DFT results

Na3LiMn2O6 (C2/m); r²SCAN+U; Neel temperature 30 K; mean field temperature 64 K; Curie Weiss temperature -33 K; magnon bandwidth 12 meV; fastest magnon speed 4.0 km/s; slowest magnon speed 0.34 km/s
Ca<sub>2</sub>MgAu<sub>9</sub>Zn<sub>2</sub> (C222, #21); DFT-r2SCAN; mean interband ε2 from 800 to 2500 nm 37
Pm-3m BaSnO3(110) on F-43m CdS(110); r²SCAN+rVV10; work of separation 1.32 J/m²; shortest distance across 2.45 Å; interface dipole -0.577 eV
Ag<sub>2</sub>ZnSiSe<sub>2</sub>Te<sub>2</sub> (C2, #5); DFT-HSE06; calculated band gap 1.24 eV
Na<sub>3</sub>AgO<sub>2</sub> (Ibam, #72), positive charge carriers (holes); HSE06+SOC; highest power factor over relaxation time (300 K) 6.7 ×10¹⁰ W/(m K² s); highest power factor over relaxation time (600 K) 21 ×10¹⁰ W/(m K² s); highest power factor over relaxation time (900 K) 33 ×10¹⁰ W/(m K² s)
Cs2VPoSe2 (C2/m); r²SCAN+rVV10; field gradient Vzz (V) 6.29 ×10²¹ V/m²; field gradient's asymmetry (V) 0.61; quadrupole coupling size (V) 7.91 MHz; highest NQR line (V) 1.63 MHz; field gradient Vzz (Po) -18.5 ×10²¹ V/m²; field gradient's asymmetry (Po) 0.53
Ca2BiBr (I41/amd); DFT-r2SCAN; bulk modulus 27 GPa
TiNbRh<sub>6</sub>Pb<sub>4</sub> (Cmmm, #65); DFT-PBEsol; lowest optical phonon at the zone centre (negative if imaginary) -36.69 cm⁻¹
Pnma YF3(010) on I4/mmm WSi2(101); r²SCAN+rVV10 (remark: this method missed its lab check); electronic permittivity of the film along the normal 2.59
HfZrMoIr (F-43m, #216), neutral V<sub>Ir</sub> defect, 32-atom supercell, referenced to the pure elements; MACE-MPA-0 (machine-learned potential); formation energy 4.07 eV
Ag<sub>3</sub>Sc<sub>2</sub>SnSe<sub>6</sub> (C2/m, #12); DFT-r2SCAN; permittivity at 633 nm (ε1) 9.6; permittivity at 633 nm (ε2) 4.9
SrCuP (P6<sub>3</sub>/mmc, #194); HSE06+SOC; undoped conductivity over relaxation time (a, 300 K) 0.0045 ×10¹⁸ per Ω m s; undoped conductivity over relaxation time (a, 600 K) 0.37 ×10¹⁸ per Ω m s; undoped conductivity over relaxation time (a, 900 K) 2.1 ×10¹⁸ per Ω m s; undoped conductivity over relaxation time (c, 300 K) 0.00095 ×10¹⁸ per Ω m s; undoped conductivity over relaxation time (c, 600 K) 0.079 ×10¹⁸ per Ω m s; undoped conductivity over relaxation time (c, 900 K) 0.44 ×10¹⁸ per Ω m s
Sn<sub>2</sub>BrCl<sub>3</sub> (C2/m, #12); r²SCAN+rVV10; electron effective mass 0.53 m_e
Sc<sub>2</sub>ZrTe<sub>4</sub> (C2/m, #12); r²SCAN+rVV10; interband ε2 (0.5 eV) 30; interband ε2 (0.75 eV) 21; interband ε2 (1 eV) 15; interband ε2 (1.25 eV) 10; interband ε2 (1.5 eV) 7.4; interband ε2 (2 eV) 7.4
SrCa<sub>2</sub>LaNi (P4/mmm, #123), (100) plane strained biaxially by -2.25%; DFT-HSE06; lowest optical phonon at the zone centre (negative if imaginary) 51.90 cm⁻¹
SrLaCuSi<sub>3</sub> (Fmmm, #69); DFT-r2SCAN; interband ε2 (3 eV) 15; interband ε2 (5 eV) 8.8
Cs2Mo3As3 (P-6m2), (11-20) surface, ending in 2 As over Cs; r²SCAN+rVV10; surface energy 0.57 J/m2
LaAu (Pnma, #62); DFT-r2SCAN; width of hyperbolic range 0.00 eV; mean interband ε2 from 800 to 2500 nm 43
Gd<sub>6</sub>MoO<sub>12</sub> (R-3, #148); DFT-r2SCAN; gap slope with pressure -18.6 meV/GPa; calculated gap slope with log volume 2.77 eV; calculated least direct gap slope with log volume 2.81 eV; log moment slope with log volume 0.02; hydrostatic bulk modulus 149 GPa
Cu2MgSiSeS3 (Cm), Mg vacancy; r²SCAN with HSE06 band edges; unpaired electrons (charge -1) 1; unpaired electrons (charge -2) 0.00
PbIrBr<sub>6</sub> (C2/m, #12); r²SCAN+rVV10; nearest neighbours (Ir–Br) 2.47 Å; nearest neighbours (Pb–Br) 2.96 Å
Zr<sub>3</sub>TiO<sub>8</sub> (I-42m, #121), (001) plane strained biaxially by -0.8%; DFT-PBEsol; hole mass (harmonic mean over directions) 1.539 m_e; energy relative to the unstrained cell 2.432 meV/atom; mean in-plane stress, positive in tension -4.117 GPa
Cs<sub>2</sub>PbO<sub>2</sub> (P-1, #2); r²SCAN+rVV10; isochoric specific heat at 298 K 0.228 J/(g K)
CaMn2F10 (C2); r²SCAN+U; calculated band gap 2.39 eV